Calculated properties

orthorhombic LaYAl2O6 (#31)
functional: r²SCAN
cell volume: 211.8 Å³
number of formula units Z: 2

monoclinic CdZn5O6 (#8)
functional: DFT-LDA
cell volume V (Z = 2): 289.5 Å³